Calculated properties

## trigonal Mo₂B₂TeSe₅ [P3m1, No. 156]
r²SCAN+D4 results
m_h* along the lightest direction: 0.41 m_e
largest principal effective mass of holes: 25.85 m_e
splitting between the top two valence bands at the VBM: 0.00 eV
average in-plane hole effective mass: 0.41 m_e

## cubic PbLu₃C [Pm3̄m, No. 221]
r2SCAN meta-GGA results
bulk modulus K: 92 GPa

## RhIr6Pt [Fm-3m]
r2SCAN meta-GGA results
magnetic moment per atom: 0.0 μB/atom

## elemental silicon-I
r²SCAN+rVV10 results
calculated density: 2.32 g cm⁻³
ΔE vs. competing phases: 0 meV atom⁻¹
cohesive energy of the solid: 4.82 eV per atom
experiment: density = 2.33 g/cm³ (cubic, 298 K), cohesive energy = 4.66 eV per atom (diamond, 0 K)

## Sc4CuAu3 [Im-3m]
r2SCAN meta-GGA results
D(E) averaged from about 0.4 eV below to about 0.4 eV above E_F: 0.666 states/eV per atom

## orthorhombic Be₇Se₂I₁₀ [C222, No. 21]
r2SCAN meta-GGA results
calculated density: 4.61 g cm⁻³
ΔE vs. competing phases: 53 meV atom⁻¹
cohesive energy of the solid: 3.00 eV per atom

## fcc calcium metal, +1% biaxial strain in the (111) plane
GGA-PBEsol results
strain energy E_s: 0.893 meV atom⁻¹
mean in-plane stress (negative in compression): 0.375 GPa

## tetragonal Pd₂Ti [I4/mmm, No. 139]
GGA-PBE results
in-plane ρλ product: 9.170 10⁻¹⁶ Ω m²
c-axis resistivity scaling figure of merit (ρ_0λ): 21.68 10⁻¹⁶ Ω m²

## orthorhombic Cs₂FeO₅P [C222₁, No. 20]
r²SCAN+U results
calculated density: 3.93 g cm⁻³
ΔE vs. competing phases: 10 meV atom⁻¹

## trigonal HgCd₃S₂Te₂ [P3m1, No. 156]
PBEsol0 results
calculated band gap: 0.9 eV

## Ge2InScTe5 [P-3m1]
rev-vdW-DF2 results
calculated density: 5.977 g cm⁻³
mean nearest-neighbour distance: 2.875 Å
a: 4.148 Å
c lattice constant: 35.17 Å
⟨d⟩ from the Sc site to its 6 NNs: 2.941 Å

## cubic TiMo₃ [Pm3̄n, No. 223]
EAM (force field) results
lowest ω_opt(Γ) (< 0 if imaginary): 160.6 cm⁻¹